| Crystal | Symmetry | Method | Remark | Result |
|---|---|---|---|---|
| Rb<sub>2</sub>MgGeS<sub>4</sub> | I-42m, No. 121 | DFT (PBEsol) | - | unit cell volume 402.1 Å³; number of formula units Z 2; volume per atom 25.13 Å³ |
| KCuF4 | Pnma | r²SCAN+rVV10 | - | unit cell volume (48 atoms) 668.6 Å³ |
| Sc<sub>2</sub>In<sub>2</sub>N | R-3m, No. 166 | optPBE-vdW | - | unit cell volume (hexagonal axes) 291.3 Å³; number of formula units Z 3; volume per atom 19.42 Å³ |
| Nb<sub>2</sub>Ni<sub>5</sub>Pd | P2<sub>1</sub>/m, No. 11 | r2SCAN meta-GGA | - | unit cell volume (Z = 6) 607.7 Å³ |
| MoW<sub>8</sub> | I4/mmm, No. 139 | r2SCAN meta-GGA | - | unit cell volume (Z = 2) 287.0 Å³ |
| La2BN4 | C2/m | r2SCAN meta-GGA | - | unit cell volume 222.2 Å³; number of atoms in the cell 14 |
| Y<sub>2</sub>O<sub>2</sub>Te | I4/mmm, No. 139 | DFT (PBE) | - | unit cell volume 194.0 Å³; number of formula units Z 2 |
| LiNiVO<sub>4</sub> | P4<sub>3</sub>22, No. 95 | r²SCAN+U | - | unit cell volume (28 atoms) 275.2 Å³; volume per atom 9.830 Å³ |
| AgMgSbO<sub>4</sub> | I-4, No. 82 | HISS | - | unit cell volume (Z = 2) 238.9 Å³; volume per atom 17.06 Å³ |
| MgSiO<sub>3</sub> | Cm, No. 8 | LAK | - | unit cell volume (20 atoms) 205.9 Å³ |
| TaPt<sub>2</sub>Se<sub>4</sub>Te<sub>2</sub> | C2/m, No. 12 | optPBE-vdW | - | unit cell volume (Z = 2) 464.2 Å³ |
| ZrTiCr<sub>2</sub>Fe<sub>2</sub> | Amm2, No. 38 | PET-OMat-S (machine-learned potential) | - | unit cell volume 328.2 Å³; number of formula units Z 4; volume per atom 13.68 Å³ |
| CaCoRuGe<sub>2</sub> | I-4m2, No. 119 | optB88-vdW | - | unit cell volume 175.5 Å³; number of formula units Z 2 |
| MgGeAs<sub>2</sub> | Pna2<sub>1</sub>, No. 33 | r2SCAN meta-GGA | - | unit cell volume (16 atoms) 395.8 Å³ |
| Heusler VMn<sub>2</sub>Al | Fm-3m, No. 225 | r2SCAN meta-GGA | doubtful | unit cell volume 221.9 Å³; number of formula units Z 4 |
| ThNCl | P4/nmm | r2SCAN meta-GGA | - | unit cell volume (Z = 2) 117.2 Å³ |